DFT results

r2SCAN meta-GGA run on V2LuK2RbO8 in P-3m1 finished: net moment = 0.00 μB/atom
GGA-PBE run on Hg6UTh in P4/mmm finished: net moment = 0.00 μB/atom
r²SCAN+U run on FeBa2TlO5 in P4/mmm finished: net moment = 0.00 μB/atom
r²SCAN+rVV10 run on HfPbTl2Se4 in C2/c finished: net moment = 0.00 μB/atom
GGA-PBE run on GaRbH2 in Pnma finished: net moment = 0.00 μB/atom
r2SCAN meta-GGA run on BaPbSiO3(SeO3) in Cm finished: net moment = 0.00 μB/atom
HSEsol run on Ba2Ge5S12 in P1 finished: net moment = 0.00 μB/atom
r2SCAN meta-GGA run on PtBaCl4 in P42/mmc finished: net moment = 0.00 μB/atom
r2SCAN meta-GGA run on Mn2Fe3CoNi4 in P4mm finished: net moment = 1.96 μB/atom
r2SCAN meta-GGA run on SrLuReH6 in F-43m finished: net moment = 0.00 μB/atom
r2SCAN meta-GGA run on CuZrGeP in P4/nmm finished: net moment = 0.00 μB/atom
r²SCAN+rVV10 run on Zn2Au4Sr in I4/mmm finished: net moment = 0.00 μB/atom
r²SCAN+D4 run on GeNH in P-43m finished: net moment = 0.00 μB/atom
r²SCAN+rVV10 run on UB2O6 in C2/c finished: net moment = 0.00 μB/atom
r2SCAN meta-GGA run on IrOs2O6 in P42/mnm (remark: the magnetic order is undecided) finished: net moment = 0.00 μB/atom
r²SCANh run on BaGe2SeS4 in C2 finished: net moment = 0.00 μB/atom